CaMn4Si5O15 (space group P-1) by r2SCAN+U -> single-crystal elastic constant C45 -6.8 GPa, single-crystal elastic constant C46 -6.7 GPa, single-crystal elastic constant C56 5.2 GPa
KCa12Si4O18(SO4)2F (space group R-3m) by r2SCAN -> single-crystal elastic constant C11 181 GPa, single-crystal elastic constant C12 75.0 GPa, single-crystal elastic constant C13 50.6 GPa, single-crystal elastic constant C33 135 GPa, single-crystal elastic constant C44 44.7 GPa, single-crystal elastic constant C14 -4.6 GPa
C₆H₆N₄S₄ (space group C2/c, monoclinic) by r2SCAN+rVV10 -> single-crystal elastic constant C44 15.0 GPa, single-crystal elastic constant C55 9.1 GPa, single-crystal elastic constant C66 10.3 GPa, single-crystal elastic constant C15 -8.0 GPa, single-crystal elastic constant C25 4.3 GPa, single-crystal elastic constant C35 -1.9 GPa
intermetallic ScCoRhGa (space group F4̄3m, cubic) by r2SCAN -> single-crystal elastic constant C11 220 GPa, single-crystal elastic constant C12 107 GPa, single-crystal elastic constant C44 88.7 GPa